DFT results

Within r2SCAN, orthorhombic Al1 Ca2 (No. 62) is found to have a bandwidth of hyperbolic dispersion of 0.00 eV and an avg. Im ε_inter for λ from 800 to 2500 nm of 33.
Within r2SCAN, MnFe3 (I4/mmm) is found to have a bandwidth of hyperbolic dispersion of 0.00 eV and an avg. Im ε_inter for λ from 800 to 2500 nm of 50.
tetragonal Cu1 Rh5 (No. 123) was studied in r2SCAN, where its bandwidth of hyperbolic dispersion equals 0.00 eV and its avg. Im ε_inter for λ from 800 to 2500 nm equals 85.
orthorhombic Ag1 Au2 Hf1 (No. 59) was studied in r2SCAN, where its bandwidth of hyperbolic dispersion equals 0.00 eV and its avg. Im ε_inter for λ from 800 to 2500 nm equals 32.
tetragonal Au3 Pt1 (No. 139) was studied in r2SCAN, where its bandwidth of hyperbolic dispersion equals 0.00 eV and its avg. Im ε_inter for λ from 800 to 2500 nm equals 22.
Within r2SCAN, Y2Ag5Zn12 (R-3m) is found to have a bandwidth of hyperbolic dispersion of 0.00 eV and an avg. Im ε_inter for λ from 800 to 2500 nm of 61.
tetragonal Cu6 Ge2 Mg1 (No. 123) was studied in r2SCAN, where its bandwidth of hyperbolic dispersion equals 0.00 eV and its avg. Im ε_inter for λ from 800 to 2500 nm equals 31.
Within r2SCAN, orthorhombic Ca3 Ga3 Mg1 (No. 63) is found to have a bandwidth of hyperbolic dispersion of 0.00 eV and an avg. Im ε_inter for λ from 800 to 2500 nm of 36.
Within r2SCAN, tetragonal Al1 Ga2 Ni9 (No. 123) is found to have a bandwidth of hyperbolic dispersion of 0.00 eV and an avg. Im ε_inter for λ from 800 to 2500 nm of 52.
Within r2SCAN, tetragonal Co2 Fe1 (No. 123) is found to have a bandwidth of hyperbolic dispersion of 0.00 eV and an avg. Im ε_inter for λ from 800 to 2500 nm of 17.
La2RhPdAs2O2 (P-4m2) was studied in r2SCAN, where its bandwidth of hyperbolic dispersion equals 1.25 eV and its avg. Im ε_inter for λ from 800 to 2500 nm equals 6.0.
tetragonal Cu1 Ga3 Ni4 Y2 (No. 115) was studied in r2SCAN, where its bandwidth of hyperbolic dispersion equals 0.00 eV and its avg. Im ε_inter for λ from 800 to 2500 nm equals 41.